r2SCAN predicts that CaNiIn2 (space group Cmcm) has a shear modulus of 34.7 GPa, a Young's modulus of 88.2 GPa, a Poisson ratio of 0.27, a density of 6.40 g/cm³, a hydrostatic bulk modulus of 62.3 GPa and a universal anisotropy index of 0.50.
r2SCAN predicts that Sc2Bi (space group I4/mmm) has a site moments (Bi) of -0.04 μB.
r2SCAN predicts that La8FeSn2 (space group C2/m) has a resistivity times mean free path along worst axis of 42.2 ×10⁻¹⁶ Ω m² and a spin polarisation of current of -2 %.
r²SCAN+rVV10 predicts that NaNdSe2 (space group R-3m) (remark: 4f levels left out) has a theoretical band gap of 2.1 eV.
PBEsol gives Si4C3Ge (space group Pmm2) (+2% (001) biaxial strain) a lowest optical phonon at the zone centre (negative if imaginary) of 139.3 cm⁻¹.
r²SCAN+rVV10 predicts that Cs2LaUS4 (space group P2/m) has a magnetisation of 0.14 T and a spin polarisation at Fermi level of 97 %.
r2SCAN gives the (001) Sr2Pt3AuGa4 surface (space group P-4m2) (top layer half a layer of Sr, then Pt and, on the other side, top layer half a layer of Sr, then Ga) a mean surface energy of 1.10 J/m² and a mean tensile surface stress averaged over directions of 0.6 N/m.
r²SCAN+rVV10 with HSE06 band edges predicts that Mg on Cd's site in MgCdGe2As4 (space group I-4) (in the growth that favours it most) has a formation energy with Fermi level in mid gap of 0.03 eV.